Calculated properties

crystal; space group; method; remark; result
Ba₆SbS₄; Cmcm; r2SCAN+rVV10; -; "shortest Ba–S distance 3.12 Å; shortest Ba–Sb distance 3.46 Å"
SnCu₈Mg₃; R3m; r²SCAN; metallic, and in good metals electrons carry most of the heat; "ratio of bulk modulus to shear modulus 2.47; longitudinal elastic wave velocity (v_l) 4.96 km s⁻¹; shear-wave speed c_s 2.55 km s⁻¹; average sound velocity 2.85 km s⁻¹; θ_D 351 K; minimum lattice contribution to the thermal conductivity 0.96 W/mK"
Sn₄Pt₃PdLa₂; P4̄m2; r²SCAN; -; "La 5d partial density of states at the Fermi level per eV per La atom 0.79; La 4f partial density of states at the Fermi level per eV per La atom 0.11; Pd 4d partial density of states at the Fermi level per eV per Pd atom 0.31; Pt 5d partial density of states at the Fermi level per eV per Pt atom 0.27; Sn 5s partial density of states at the Fermi level per eV per Sn atom 0.039; Sn 5p partial density of states at the Fermi level per eV per Sn atom 0.41"
Na3ErTm2S6; C2/m; HSE; 4f levels left out; theoretical bandgap 3.3 eV
FeZrSb; P6₃mc; r²SCAN; -; formation energy from the elements -0.4 eV per atom
Ga₄Ba₅Te₄S₇; Imm2; r2SCAN and r2SCAN+rVV10; -; "high-frequency dielectric constant 5.94; ionic dielectric constant 6.15; index of refraction (n) 2.44; n_max − n_min 0.272; below-gap reflectance 0.175; high-frequency polarizability α_∞ 87.5 Å³ per formula unit"
FeMn₄Zr₅; P4/mmm; r²SCAN; metallic, and in good metals electrons carry most of the heat; "ratio of bulk modulus to shear modulus 2.53; longitudinal elastic wave velocity (v_l) 4.33 km s⁻¹; shear-wave speed c_s 2.20 km s⁻¹; average sound velocity 2.47 km s⁻¹; θ_D 277 K; minimum lattice contribution to the thermal conductivity 0.69 W/mK"
Pt₄SrP₆; C2/c; r²SCAN; -; C46 -2.3 GPa